Simulation summary

Crystal & Space group & Method & Remark & Total spin moment [μB/formula unit] \\
\hline
CrMnIr6 & P4/mmm & r2SCAN meta-GGA & - & 3.71 \\
TaNiSe5 & Cmcm & r2SCAN+rVV10 & - & 0.00 \\
LuVF6 & Imma & r2SCAN+U & the magnetic order is undecided & 2.0 \\
L21 Ni2NbAl & - & r2SCAN meta-GGA & - & 0.00 \\
Sc2CoSn & P4/mmm & DFT-LDA & doubtful & 0.00 \\
cementite (triiron carbide) & Pnma & rVV10 & - & 5.38 \\
TiCo3Zn2 & Cmmm & r2SCAN meta-GGA & - & 0.00 \\
TaAl2 & I41/amd & r2SCAN meta-GGA & - & 0.00 \\
potassium trithioantimonate(III) (K3SbS3) & P213 & r2SCAN meta-GGA & - & 0.00 \\
KPt3Ge2 & Cmcm & r2SCAN meta-GGA & - & 0.00 \\
CsRbV2Br8 & R-3 & r2SCAN+U+rVV10 & - & 4.00 \\
Sc2RuCo3 & R-3m & vdW-DF & - & 2.23 \\
Th2Mg3Bi3 & P63/mcm & r2SCAN+rVV10 & - & 0.00 \\
SrHgSn2O6 & R32 & r2SCAN meta-GGA & - & 0.00 \\
Rb3LiU2Te6 & C2/m & r2SCAN+rVV10 & - & 4.00 \\
CsLiGa2S2Cl4 & C2/c & HSE06 hybrid DFT & - & 0.00 \\
Bi2ZnFeTe5 & C2/m & r2SCAN+rVV10 & - & 0.00 \\
Co2NiSi & F-43m & r2SCAN meta-GGA & - & 3.54 \\
Ti3Cu & Fm-3m & r2SCAN+SOC & doubtful: the cells may be in different spin or electronic states, so their differences needn't come from the stated change; another spin order may be lower & 4.60 \\
FeSc(BO3)2 & R-3 & DFT (PBE) & - & 0.00 \\
beta-molybdenum digermanide & I4/mmm & DFT (PBE) & - & 0.00 \\
barium platinate (BaPtO3) & C2/m & r2SCAN meta-GGA & - & 0.00 \\
BaIn2As2 & R-3m & r2SCAN meta-GGA & - & 0.00 \\
Rb3Ce2HfSe6 & C2/m & r2SCAN+rVV10 & - & 0.00 \\
KNaTaWO6 & P4/mmm & r2SCAN meta-GGA & - & 0.00 \\
Fe2Pd7Cu2 & C2/m & r2SCAN meta-GGA & - & 8.43 \\
Pd3Pt7 & C2/m & r2SCAN meta-GGA & - & 2.39 \\
LiNiO2 & Imma & DFT (PBEsol) & - & 0.26 \\
CuGaBr4 & P-42c & r2SCAN+rVV10 & - & 0.00 \\
PdCo3Ni3 & R3m & BEEF-vdW & another spin order may be lower & 7.24 \\
Mn2Ag2F7 & Imma & PBE+U & another spin order may be lower & 9.00 \\
lithium strontium germanate (Li2SrGeO4) & P3121 & r2SCAN meta-GGA & - & 0.00 \\